Calculated properties

crystal  space group  theory  result
La2YIn3  P4/mmm  r2SCAN  real permittivity ε′ at 633 nm -5.1; imaginary permittivity ε″ at 633 nm 21
monoclinic Sr2Mn(OH)6  No. 14  r²SCAN+U  average electron effective mass 0.44 m₀